Simulation summary

* Heusler TiFe2Ga: LDA cell volume V (16 atoms) 185.5 Å³